Computed values

SG4 run on GaAl4N5 (Imm2) finished: bulk modulus = 201 GPa
r2SCAN meta-GGA run on Mg5Ba5Li4K6H30 (P1, #1) finished: bulk modulus = 28 GPa
r2SCAN meta-GGA run on NbIrSr2O6 (P21/m, #11) finished: bulk modulus = 186 GPa
r2SCAN meta-GGA run on Al3Pd4Ge (R3, #146) finished: bulk modulus = 161 GPa
r2SCAN meta-GGA run on NiB (Cmcm, #63) finished: bulk modulus = 278 GPa
r2SCAN meta-GGA run on ZnZrN2 (Pna21) finished: bulk modulus = 143 GPa
r2SCAN meta-GGA run on ZrCu2SeS2 (C2/m, #12) finished: bulk modulus = 61 GPa
r2SCAN meta-GGA run on akimotoite (MgSiO3) (R-3) finished: bulk modulus = 212 GPa [observed: bulk modulus = 212 GPa (ilmenite, adiabatic)]
r²SCAN+rVV10 run on AlTlLi2Se4 (I-4, #82) finished: bulk modulus = 37 GPa
r²SCAN+U run on CuPrO3 (R-3c, #167) finished: bulk modulus = 180 GPa
r2SCAN meta-GGA run on Fe2BaSe4 (I4/m, #87) finished: bulk modulus = 27 GPa
r2SCAN meta-GGA run on Al4AuPdCa2 (Amm2, #38) finished: bulk modulus = 63 GPa